Computed values

SrCaMn2O6 (Cmmm) was studied in r2SCAN+U, where its cell volume per atom equals 10.7 Å^3/atom.
Within r²SCAN, orthorhombic Pb3Ru3O10 (Imm2) is found to have a cell volume per atom of 12.9 Å^3/atom.
orthorhombic PtPdAgIn (Pmmm) was studied in rMS-RPBEl, where its cell volume per atom equals 16.5 Å^3/atom.
trigonal InGaTe2 (P-3m1) was studied in r2SCAN+rVV10, where its cell volume per atom equals 33.2 Å^3/atom.
Within PET-OMat-S (machine-learned potential), trigonal Ga2B4As3Sb3 (P3m1) (under biaxial strain of +2% in the (0001) plane) is found to have a cell volume per atom of 20.0 Å^3/atom.
orthorhombic LaMg4Ag2 (Cmmm) was studied in r²SCAN, where its cell volume per atom equals 23.6 Å^3/atom.
Within r2SCAN+rVV10, monoclinic MgAsS3 (C2/m) is found to have a cell volume per atom of 21.8 Å^3/atom.
CsNaCl2 (P4/nmm) was studied in r²SCAN, where its cell volume per atom equals 32.8 Å^3/atom.
orthorhombic Hf2ZrGa3Al6 (Fmmm) was studied in r²SCAN, where its cell volume per atom equals 17.2 Å^3/atom.
Within LDA, MgCd3S3Se (P3m1) (at 1 GPa) is found to have a cell volume per atom of 23.8 Å^3/atom.
monoclinic BaSrZn2In2 (Cm) was studied in GGA-PBEsol, where its cell volume per atom equals 26.9 Å^3/atom.
Within r²SCAN, CoPd2Sn4 (R-3m) is found to have a cell volume per atom of 20.3 Å^3/atom.
hexagonal LuTaP2 (P63/mmc) was studied in r2SCAN+rVV10, where its cell volume per atom equals 17.8 Å^3/atom.
Ca4PbSn (P4/mmm) was studied in r²SCAN, where its cell volume per atom equals 36.1 Å^3/atom.
Within r²SCAN, tetragonal Ta3AgSi (P4/nmm) is found to have a cell volume per atom of 16.8 Å^3/atom.
Within r²SCAN, Mg4In5Bi2 (P-1) is found to have a cell volume per atom of 25.9 Å^3/atom.